DyPdGe (Imm2) by r²SCAN (remark: metallic, and in good metals electrons carry most of the heat) → bulk/shear modulus ratio 2.14, speed of sound (longitudinal) 4.24 km s⁻¹, transverse elastic wave velocity v_t 2.27 km s⁻¹, mean acoustic wave velocity 2.54 km s⁻¹, Debye temperature θ_D 282 K, theoretical minimum κ_L 0.68 W/(m K)